[r²SCAN+rVV10] CH3NH3SnI3 (space group R3m): net magnetic moment per f.u. = 0.00 μ_B
[WC] GdYPt2Bi2 (space group R3m) (remark: another spin order may be lower): magnetic moment per formula unit = 7.00 μB